Calculated properties

| crystal | space group | functional | result |
|---|---|---|---|
| K₂AgVS₄ | No. 70 | r²SCAN+rVV10 | unit cell volume 1620 Å³; number of atoms in the cell 64 |
| BaScIrO₆ | No. 149 | r²SCAN | unit cell volume 140.3 Å³; number of formula units Z 1; volume per atom 15.59 Å³ |
| Sc₃NiSi₂ | No. 62 | r²SCAN | unit cell volume 433.9 Å³; number of atoms in the cell 24; volume per atom 18.08 Å³ |
| TaWN2 | Pmm2 | PBEsol | unit cell volume (4 atoms) 41.45 Å³ |
| HfTiIr2Si4 | Pm | PBEsol | unit cell volume 116.0 Å³; number of formula units Z 1; volume per atom 14.50 Å³ |
| CH₆F₆N₃As | No. 166 | r²SCAN+D4 | unit cell volume (hexagonal axes, Z = 6) 964.0 Å³; volume per atom 9.450 Å³ |
| MgZn₃O₄ | No. 8 | r²SCAN | unit cell volume 188.9 Å³; number of formula units Z 2 |
| beta-SnS | Cmcm | vdW-DF-C09 | unit cell volume 190.0 Å³; number of atoms in the cell 8 |
| zinc-blende strontium monoxide | No. 216 | PET-OMat-S+D3(BJ) (machine-learned potential) | unit cell volume 174.1 Å³; number of atoms in the cell 8; volume per atom 21.76 Å³ |
| Lu₄V₃ReO₁₄ | No. 166 | PBE0 | unit cell volume (hexagonal axes) 741.8 Å³; number of atoms in the cell 66; volume per atom 11.24 Å³ |
| Ta₃Cu | No. 65 | PBEsol | unit cell volume (Z = 2) 129.7 Å³ |
| BaLaMgRuO6 | Pc | r²SCAN | unit cell volume 254.0 Å³; number of atoms in the cell 20 |
| Sc₄Pt₇Ge₆ | No. 229 | r²SCAN | unit cell volume 567.8 Å³; number of formula units Z 2; volume per atom 16.70 Å³ |
| Ag2RuO4 | C2/m | r²SCAN | unit cell volume 176.5 Å³; number of atoms in the cell 14; volume per atom 12.61 Å³ |
| PdCd | P4/mmm | r²SCAN | unit cell volume 34.04 Å³; number of formula units Z 1 |
| Rb₂CoO₃ | No. 12 | r²SCAN | unit cell volume (Z = 4) 467.8 Å³ |